DFT results

compound	symmetry	case	method	Seebeck coefficient at 900 K and a carrier concentration of 1e+18 cm⁻³ [μV/K]	Seebeck coefficient at 900 K and a carrier concentration of 1e+19 cm⁻³ [μV/K]	Seebeck coefficient at 900 K and a carrier concentration of 1e+20 cm⁻³ [μV/K]	Seebeck coefficient at 900 K and a carrier concentration of 1e+21 cm⁻³ [μV/K]
Ca<sub>3</sub>Si<sub>2</sub>P<sub>4</sub>	No. 14	electron transport	HSE06 + SOC	-661	-463	-268	-94
ScSe<sub>2</sub>	No. 12	p-type carriers	HSE06 + SOC	750	552	356	171